Calculated properties

When CrNi2AuN in P4/mmm is calculated with DFT (r2SCAN) (remark: not the ground state; doubtful), the volume of the unit cell (Z = 1) is 58.30 Å³ and the volume per atom is 11.66 Å³.